First-principles data

Formula, Space group, System, Method, Remark, 300 K Seebeck coefficient when doped to 1e+18 carriers per cubic centimeter [uV/K], 300 K Seebeck coefficient when doped to 1e+19 carriers per cubic centimeter [uV/K], 300 K Seebeck coefficient when doped to 1e+20 carriers per cubic centimeter [uV/K]
Ga₂P₂Sr, R3̄m, holes, r²SCAN + SOC, "The undoped crystal's own electrons and holes change the coefficient by 10 μV/K or more up to 10¹⁸ per cm³ at 600 K and up to 10¹⁹ at 900 K, and the second set's often at heavier doping and lower temperature too. Those values hang on the gap, and on giving electrons and holes the same relaxation time. r2SCAN usually makes a gap too narrow. HSE06 gives these bands a gap of 0.56 eV", 286, 119, 36